Task: estimate the SevenNet-0+D3(BJ) (machine-learned potential) result for BaZnO2 (space group Cmcm).
Answer: unit cell volume 252.3 Å³ and number of atoms in the cell 16

Task: estimate the DFT (PBE) result for orthorhombic Cr3AlB4 (space group Pmmm, no. 47).
Answer: cell volume (Z = 1) 69.82 Å³

Q: What does WC give for Y4N2STe2 (space group C2/m)?
A: The cell volume (Z = 2) is 419.2 Å³ and the volume per atom is 23.29 Å³.

Task: estimate the DFT-LDA result for 1T-tin disulfide.
Answer: volume of the conventional unit cell (3 atoms) 65.13 Å³

Q: What does DFT (PBEsol) give for hexagonal TiAl (titanium aluminide) (space group P-6m2, no. 187)?
A: The volume of the conventional unit cell is 32.68 Å³ and the number of formula units Z is 1.

Q: What does DFT (PBEsol) give for orthorhombic Li8SiGeO8 (space group Amm2, no. 38)?
A: The cell volume is 345.3 Å³, the number of formula units Z is 2 and the volume per atom is 9.591 Å³.

Q: What does PET-OMat-S (machine-learned potential) give for Ge3N4 (space group P31c)?
A: The unit cell volume is 357.6 Å³ and the number of formula units Z is 4.

Task: estimate the HSE06 hybrid DFT result for cubic RhBiS (space group P213, no. 198).
Answer: unit-cell volume (Z = 4) 231.4 Å³ and volume per atom 19.29 Å³

Task: estimate the r2SCAN meta-GGA result for WRuCu2 (space group I-4m2).
Answer: unit cell volume 104.5 Å³, number of atoms in the cell 8 and volume per atom 13.06 Å³

Task: estimate the r2SCAN+U result for cubic Y3AlO (space group Pm-3m, no. 221).
Answer: unit cell volume (5 atoms) 105.1 Å³ and volume per atom 21.02 Å³

Task: estimate the r2SCAN meta-GGA result for YbGaGe (space group P63/mmc).
Answer: unit cell volume (12 atoms) 252.0 Å³

Q: What does MACE-MPA-0 (machine-learned potential) give for Mo2RuNiSi2 (space group P-4m2)?
A: The volume of the conventional unit cell is 93.24 Å³, the number of formula units Z is 1 and the volume per atom is 15.54 Å³.

Q: What does r2SCAN meta-GGA give for NaNb2O4 (space group Pmm2)?
A: The conventional cell volume is 178.2 Å³, the number of formula units Z is 2 and the volume per atom is 12.73 Å³.

Q: What does r2SCAN meta-GGA give for rhombohedral Ti2Ru4PtAl3 (space group R3m, no. 160)?
A: The volume of the unit cell (hexagonal axes, 30 atoms) is 415.6 Å³.

Q: What does r2SCAN meta-GGA give for orthorhombic CaYGe3 (space group Immm, no. 71)?
A: The cell volume is 451.6 Å³, the number of formula units Z is 4 and the volume per atom is 22.58 Å³.

Q: What does DFT (PBE) give for orthorhombic CoB (cobalt monoboride) (space group Cmcm, no. 63)?
A: The unit cell volume (Z = 4) is 62.44 Å³.

Task: estimate the HSE06 hybrid DFT result for Zr2VGa3 (space group R-3m).
Answer: volume of the conventional unit cell (hexagonal axes) 311.2 Å³, number of formula units Z 3 and volume per atom 17.29 Å³

Q: What does r2SCAN meta-GGA give for orthorhombic Ba2CuSi3 (space group Fddd, no. 70)?
A: The unit-cell volume (Z = 16) is 2422 Å³.

Q: What does DFT-LDA give for cubic NiFe2 (space group Fm-3m, no. 225)?
A: The cell volume is 150.4 Å³, the number of formula units Z is 4 and the volume per atom is 12.53 Å³.

Task: estimate the PET-OMat-S+D3(BJ) (machine-learned potential) result for monoclinic Li2YLuSeS3 (space group Pm, no. 6).
Answer: unit-cell volume 156.4 Å³, number of atoms in the cell 8 and volume per atom 19.55 Å³

Q: What does DFT (PBEsol) give for rhombohedral HgCd4S2Te3 (space group R3m, no. 160)?
A: The unit-cell volume (hexagonal axes) is 907.7 Å³, the number of formula units Z is 3 and the volume per atom is 30.26 Å³.

Task: estimate the DFT (PBEsol) result for orthorhombic Ru2Co (space group Fmmm, no. 69).
Answer: unit cell volume 154.7 Å³ and number of formula units Z 4

Q: What does r2SCAN+D3(BJ) give for B3 magnesium telluride?
A: The cell volume V (Z = 4) is 264.9 Å³.

Q: What does r2SCAN+rVV10 give for trigonal TlAgTcCl6 (space group P-31c, no. 163)?
A: The volume of the unit cell is 502.4 Å³ and the number of atoms in the cell is 18.

Task: estimate the AM05 result for tetragonal NbOF2 (space group P4/mmm, no. 123).
Answer: unit-cell volume 63.81 Å³, number of atoms in the cell 4 and volume per atom 15.95 Å³

Task: estimate the DFT (PBE) result for tetragonal Sn2ScTaO6 (space group P4/mmm, no. 123).
Answer: unit cell volume 135.9 Å³ and number of formula units Z 1

Task: estimate the r2SCAN meta-GGA result for Ba2GeTe4 (space group P21/m).
Answer: unit-cell volume (Z = 2) 544.2 Å³

Task: estimate the DFT (PBEsol) result for 2H-copper gallium oxide.
Answer: volume of the conventional unit cell 87.19 Å³, number of atoms in the cell 8 and volume per atom 10.90 Å³

Q: What does DFT (PBEsol) give for tetragonal Pb2SnTiO6 (space group P4mm, no. 99)?
A: The unit cell volume is 131.6 Å³, the number of atoms in the cell is 10 and the volume per atom is 13.16 Å³.

Q: What does r2SCAN meta-GGA give for rhombohedral Zr3Te3SeS (space group R-3m, no. 166)?
A: The unit cell volume (hexagonal axes, 48 atoms) is 1306 Å³ and the volume per atom is 27.20 Å³.

Task: estimate the vdW-DF-cx result for 1T-titanium disulfide (space group P-3m1, no. 164).
Answer: cell volume V 55.02 Å³, number of formula units Z 1 and volume per atom 18.34 Å³

Q: What does r2SCAN meta-GGA give for trigonal BaCuO2 (barium cuprate) (space group P3121, no. 152)?
A: The unit cell volume (12 atoms) is 194.7 Å³ and the volume per atom is 16.22 Å³.